First-principles data

With MACE-MPA-0 (machine-learned potential), we obtain for monoclinic La2Co5IrRh4 (space group C2/m, monoclinic) a cell volume of 391.7 Å³ and a number of atoms in the cell of 24.